DFT results

r²SCAN predicts that Pd2Ta [Immm] has a resistivity times mean free path along worst axis of 19.2 ×10⁻¹⁶ Ω m².
r2SCAN+U gives MnCaO3 [R-3] (at 300 K) a frequency below which heat is carried in 100 nm grains (50%) of 103 cm-1 and a frequency below which heat is carried in 100 nm grains (90%) of 272 cm-1.
DD-RSH-CAM gives Ti at the Ta position (TiTa) in TaNdNaKO5 [P4/nmm] (remark: further charges may be stable; 4f levels left out) a transition level above valence band (+1/-1) of 2.52 eV and a transition level below conduction band (+1/-1) of 4.29 eV.
r²SCAN predicts that GaHf2N [P63/mmc] has a bulk modulus of 172 GPa.
r²SCAN predicts that PdRuNb2 [P4/mmm] has a volume of 15.9 Å³/atom.
r²SCAN predicts that Ru3MgLa2Sr2O12 [P1] has an elastic constant (C45) of 1.4 GPa, an elastic constant (C46) of 1.3 GPa and an elastic constant (C56) of 0.5 GPa.
r2SCAN + spin-orbit coupling gives conduction-band electrons in Ta2MgS4 [Imm2] (remark: The undoped crystal's own electrons and holes change the coefficient by 10 μV/K or more up to 10¹⁸ per cm³ at 300 K, up to 10¹⁹ at 600 K and up to 10²⁰ at 900 K, and the second set's often at heavier doping and lower temperature too. Those values hang on the gap, and on giving electrons and holes the same relaxation time. r2SCAN usually makes a gap too narrow. HSE06 gives these bands a gap of 0.48 eV) a Seebeck coefficient at 600 K (doping 1e+18 per cm³) of -111 μV/K, a Seebeck coefficient at 600 K (doping 1e+19 per cm³) of -296 μV/K, a Seebeck coefficient at 600 K (doping 1e+20 per cm³) of -245 μV/K and a Seebeck coefficient at 600 K (doping 1e+21 per cm³) of -96 μV/K.
r2SCAN + spin-orbit coupling predicts that UPdBa2O6 [C2/m] has a valence spin splitting of 0.00 meV, a valence spin splitting coefficient α of 0.00 eV Å, a conduction spin splitting of 0.00 meV and a conduction spin splitting coefficient α of 0.00 eV Å.
r²SCAN gives AlEuF5 [Immm] a mean electron mass of 0.56 m_e.
r2SCAN+rVV10 gives AgSbSe [P21/c] a density of 6.88 g/cm³, an energy above competing phases of 72 meV/atom, a cohesive energy of 2.98 eV/atom and a states at Fermi level of 0.03 per eV per atom.
r2SCAN+U+rVV10 predicts that MnLi3Br6 [P21/c] has an energy above hull of 77 meV/atom and a density of 3.86 g/cm³.
r²SCAN gives CoMn2Ge [Imm2] (at 600 K) (remark: metallic, and in good metals electrons carry most of the heat; the lattice part leaves out scattering by electrons, so may be too high) a lattice thermal conductivity (a) of 3.6 W/(m K), a lattice thermal conductivity (b) of 3.5 W/(m K) and a lattice thermal conductivity (c) of 2.8 W/(m K).
r2SCAN+rVV10 predicts that Si4Se3S [Pmn21] has a volume of 20.5 Å³/atom.
r²SCAN gives Bi2AuNi [P-3m1] a density of 12.45 g/cm³, an energy above competing phases of -1 meV/atom, a cohesive energy of 3.17 eV/atom and a states at Fermi level of 0.43 per eV per atom.
r²SCAN predicts that In6As5N [P31m] (+1% biaxial strain in the (10-10) plane) (remark: without LO-TO splitting) has a top optical phonon of 472 cm-1.
r²SCAN predicts that YAgO [P4/nmm] has a plasma frequency of 1.62 eV, a rms Fermi velocity of 4.67 ×10⁵ m/s, a resistivity times mean free path of 101 ×10⁻¹⁶ Ω m², a lowest plasma frequency of 0.66 eV, a highest plasma frequency of 1.93 eV and a resistivity times mean free path along best axis of 75.0 ×10⁻¹⁶ Ω m².